DFT results

With r2SCAN+rVV10, we obtain for Ba₃BiO (space group Pm-3m, cubic) a unit-cell volume (Z = 1) of 158.5 Å³ and a volume per atom of 31.70 Å³.
Calculations on delafossite PdCoO2 (space group R-3m) with PET-OMAD-S (machine-learned potential) yield a unit cell volume (hexagonal axes, Z = 3) of 120.8 Å³.
Calculations on Al₂AsP (space group P2₁/m, monoclinic) with PET-OMAD-S (machine-learned potential) yield a conventional cell volume (8 atoms) of 178.9 Å³.
Calculations on NaBaOH (space group P4/nmm, tetragonal) with SevenNet-l3i5 (machine-learned potential) yield a cell volume (Z = 2) of 145.8 Å³.
With optB88-vdW, we obtain for Tl2S (space group R3) a conventional cell volume (hexagonal axes) of 2481 Å³ and a number of atoms in the cell of 81.
Calculations on CdSc₄Ir₂ (space group R-3m, rhombohedral) with PBEsol yield a unit cell volume (hexagonal axes) of 404.7 Å³ and a number of formula units Z of 3.
Calculations on PdNiGeSi (space group P2₁, monoclinic) with r2SCAN yield a unit cell volume of 113.6 Å³ and a number of atoms in the cell of 8.
With r2SCAN+SOC, we obtain for FrAgSnF₆ (space group P312, trigonal) a unit cell volume of 201.5 Å³ and a number of atoms in the cell of 9.
With PET-OMAD-S (machine-learned potential), we obtain for Sn₅C₃ (space group R3m, rhombohedral) a conventional cell volume (hexagonal axes) of 476.4 Å³ and a number of formula units Z of 3.
Calculations on V₂MnB₂ (space group P4/mbm, tetragonal) with r2SCAN yield a unit cell volume (Z = 2) of 92.20 Å³ and a volume per atom of 9.220 Å³.
Calculations on C₉H₆N₂S (space group P-1, triclinic) with r2SCAN+rVV10 yield a conventional cell volume of 815.0 Å³, a number of formula units Z of 4 and a volume per atom of 11.32 Å³.
With PBEsol, we obtain for Na₃AgAl₂B₂S₈ (space group C2, monoclinic) a volume of the conventional unit cell of 603.0 Å³ and a number of atoms in the cell of 32.
With PBE+U, we obtain for Na₂LiGdGa₈ (space group P6/mmm, hexagonal) a cell volume V of 251.5 Å³ and a number of atoms in the cell of 12.
Calculations on Sr₂Zr₂N₅ (space group P4/mmm, tetragonal) with PBEsol yield a unit cell volume (9 atoms) of 144.4 Å³ and a volume per atom of 16.04 Å³.
Calculations on Sc₃TiRu₄ (space group Im-3m, cubic) with r2SCAN yield a volume of the conventional unit cell (Z = 2) of 252.6 Å³.
With r2SCAN, we obtain for L21 LuAu₂In a unit-cell volume of 323.2 Å³ and a number of atoms in the cell of 16.
Calculations on GdCrTeO6 (space group P-31c) with r2SCAN+U yield a cell volume V (18 atoms) of 226.3 Å³.
With PET-OMat-S (machine-learned potential), we obtain for SrAl₂Ge₂O₈ (space group P-3, trigonal) a unit cell volume (13 atoms) of 196.5 Å³ and a volume per atom of 15.11 Å³.
Calculations on ZnHg₃Se₄ (space group Cm, monoclinic) with Stillinger-Weber (force field) yield a unit cell volume (16 atoms) of 427.2 Å³.
Calculations on Na2GeN2 (space group Ibam) with HSEsol yield a unit cell volume of 269.8 Å³ and a number of formula units Z of 4.
Calculations on Cu2ZnSnSe4 (space group C2) with PBEsol yield a unit cell volume of 363.6 Å³ and a number of formula units Z of 2.
Calculations on Nb₆MoRh (space group Cmmm, orthorhombic) with r2SCAN+SOC yield a volume of the conventional unit cell (16 atoms) of 272.3 Å³ and a volume per atom of 17.02 Å³.
With r2SCAN, we obtain for YZn₂Ge₂ (space group P-3m1, trigonal) a conventional cell volume (5 atoms) of 100.9 Å³ and a volume per atom of 20.17 Å³.
Calculations on Ba₂PbSnO₆ (space group C2/m, monoclinic) with PBEsol yield a unit cell volume (Z = 2) of 296.7 Å³ and a volume per atom of 14.84 Å³.
With r2SCAN+D3(BJ), we obtain for Al2Ga6Te3Se3S2 (space group Pm) a cell volume V (16 atoms) of 416.7 Å³.
Calculations on RbBrF6 (space group R-3m) with HSE06 yield a volume of the conventional unit cell (hexagonal axes) of 416.0 Å³ and a number of formula units Z of 3.
With PBEsol, we obtain for In₈As₇Sb (space group P-4m2, tetragonal) a conventional cell volume (16 atoms) of 463.5 Å³.
With MEAM (force field), we obtain for Fe₃Co (space group Immm, orthorhombic) a cell volume (Z = 2) of 93.17 Å³.
With r2SCAN, we obtain for CeCoAl₆ (space group P4/mmm, tetragonal) a unit-cell volume of 144.8 Å³ and a number of formula units Z of 1.
Calculations on Zr₆Ge₂O (space group P4/mnc, tetragonal) with r2SCAN yield a unit cell volume (18 atoms) of 335.5 Å³ and a volume per atom of 18.64 Å³.
With PBE, we obtain for HfSi₂O₆ (space group C222, orthorhombic) a unit cell volume (18 atoms) of 308.9 Å³ and a volume per atom of 17.16 Å³.
Calculations on cupric sulfide (CuS) (space group Pmmn, orthorhombic) with LDA yield a unit-cell volume of 61.05 Å³, a number of formula units Z of 2 and a volume per atom of 15.26 Å³.